r²SCAN run on Ir4RuNb5 in No. 123 finished: mean interband ε2 from 800 to 2500 nm = 24
r²SCAN run on NiGeTe in No. 14 finished: mean interband ε2 from 800 to 2500 nm = 32